With r²SCAN, we obtain for Ni1 Pt1 Sc1 Zr1 (F4̄3m, #216) a Fermi-level DOS projected onto Sc 3d orbitals (per eV per Sc atom) of 0.60, a Fermi-level DOS projected onto Zr 4d orbitals (per eV per Zr atom) of 1.02, a Fermi-level DOS projected onto Ni 3d orbitals (per eV per Ni atom) of 0.64 and a Fermi-level DOS projected onto Pt 5d orbitals (per eV per Pt atom) of 0.26. With r²SCAN, we obtain for Ni7 Si3 (C2/m, #12) a Fermi-level DOS projected onto Ni 3d orbitals (per eV per Ni atom) of 0.56 and a Fermi-level DOS projected onto Si 3p orbitals (per eV per Si atom) of 0.30. With r²SCAN, we obtain for Ir1 O6 Pd2 (Pnnm, #58) a Fermi-level DOS projected onto Pd 4d orbitals (per eV per Pd atom) of 0.26, a Fermi-level DOS projected onto Ir 5d orbitals (per eV per Ir atom) of 0.39 and a Fermi-level DOS projected onto O 2p orbitals (per eV per O atom) of 0.13. With r²SCAN, we obtain for Ca3 Si4 Zn2 (C2/m, #12) a Fermi-level DOS projected onto Ca 3d orbitals (per eV per Ca atom) of 0.32, a Fermi-level DOS projected onto Zn 3d orbitals (per eV per Zn atom) of 0.005 and a Fermi-level DOS projected onto Si 3p orbitals (per eV per Si atom) of 0.14.